First-principles data

Calculations on holes in CsLiBr2 (P4/nmm) with HSE06 with spin–orbit coupling yield a highest power factor over relaxation time (300 K) of 21 ×10¹⁰ W/(m K² s), a highest power factor over relaxation time (600 K) of 42 ×10¹⁰ W/(m K² s) and a highest power factor over relaxation time (900 K) of 53 ×10¹⁰ W/(m K² s).
With r²SCAN, we obtain for LaCo4Sn12 (Im-3) a mean Bader basin volume (La) of 23.9 Å³, a mean Bader basin volume (Co) of 15.3 Å³ and a mean Bader basin volume (Sn) of 25.3 Å³.
With r²SCAN, we obtain for Tl2Zn3TcF12 (R-3m) an electron density of states mass of 8.7 m_e, an effective density of conduction states at 300 K of 6.4e+20 per cm³, a distance to the next conduction band of its spin of 0.05 eV, a distance to the conduction bottom of the other spin of 1.16 eV, a hole mass of 21 m_e and a hole density of states mass of 19 m_e.
With r2SCAN+D3(BJ), we obtain for a sheet of UB2O6 (C2/c) (2 layers) a mean distance to the nearest neighbour of 1.482 Å, a height between the outermost atoms of 7.843 Å and a mean spacing of the layers of 4.378 Å.
With r2SCAN+rVV10, we obtain for KTlWS4 (P21/m) a distance to the next valence band of 0.02 eV.
Calculations on CsGa3 (I-4m2) with r²SCAN yield a hole mass (in the ab plane) of 0.17 m_e and a hole mass (along c) of 0.80 m_e.
With r²SCAN, we obtain for W migration by the vacancy mechanism in HfO2 (P21/c) (monoclinic, on Hf's site, paired with a vacancy of Hf, charge -2) (remark: The r2SCAN search in the smaller supercell gave a path whose top lies 0.2 eV above this path's highest saddle in that same cell) a migration barrier (along [0 0 1]) of 3.30 eV, a top of the highest hop in which the guest moves of 3.30 eV, a upper bound on the migration barrier (within the (1 0 0) plane) of 3.98 eV and a upper bound on the migration barrier (in all three dimensions) of 4.78 eV.
With r²SCAN, we obtain for La5InGa2 (I4/mcm) a density of 6.25 g/cm³.
Calculations on Tl2(OH)Br (P21/m) with r2SCAN+rVV10 yield a mean Bader charge (Tl) of 0.67 e, a mean Bader charge (O) of -1.23 e, a mean Bader charge (H) of 0.54 e and a mean Bader charge (Br) of -0.66 e.
With r²SCAN, we obtain for TbMnSi2 (Cmcm) a density of 6.66 g/cm³, an energy above competing phases of -8 meV/atom and a states at Fermi level of 0.27 per eV per atom.
Calculations on neutral V_Hf in 1T-hafnium ditelluride (in the hafnium-rich limit) with r2SCAN+rVV10 yield a defect formation energy of 4.88 eV.
With r²SCAN, we obtain for a randomly substituted solid solution of Cu2Si0.25Ge0.75Se3 (Cc) a mean nearest neighbour distances (Si–Se) of 2.33 Å and a mean nearest neighbour distances (Ge–Se) of 2.43 Å.